r²SCAN predicts that Ti2NiPtAl2 (No. 187) has a compression modulus of 158 GPa.
vdW-DF2 gives hexagonal WC a compression modulus of 332 GPa. Experimentally, it has a bulk modulus of 439 GPa (hexagonal).
r²SCAN gives TbScS3 (No. 62) a compression modulus of 82 GPa.
r²SCAN gives SrNi2F6 (No. 162) a compression modulus of 79 GPa.
r2SCAN+rVV10 gives Cd3Se2S (No. 36) a compression modulus of 57 GPa.
r²SCAN predicts that spinel ZnAl2Se4 has a compression modulus of 76 GPa. Experimentally, ZnAl2Se4 (defect chalcopyrite, I-4) has a bulk modulus of 43.7 GPa (second-order Birch-Murnaghan fit, high-pressure X-ray diffraction).
r²SCAN predicts that RuTaO4 (No. 65) has a compression modulus of 251 GPa.
rVV10, Reuss's bound, as under hydrostatic pressure gives alpha-BeH2 (Ibam) a compression modulus of 25 GPa.
r²SCAN gives Pd2Te3 (R-3) a compression modulus of 58 GPa.
r²SCAN gives VPd2 (No. 71) a compression modulus of 179 GPa.
r²SCAN gives Sc4Rh12P (Im-3m) a compression modulus of 204 GPa.
PET-OMat-S (machine-learned potential) predicts that ordered RbSr0.5Ca0.5As0.5P0.5 (No. 25) (periodic 1/1 multilayer) has a compression modulus of 20 GPa.
r²SCAN gives PtGe2 (No. 2) a compression modulus of 111 GPa.
r²SCAN predicts that Ca2GeSe4 (No. 62) has a compression modulus of 37 GPa.
r2SCAN+rVV10 predicts that BaSn2Te3 (No. 164) has a compression modulus of 41 GPa.
r²SCAN predicts that CuGa2S4 (P-42m) has a compression modulus of 56 GPa.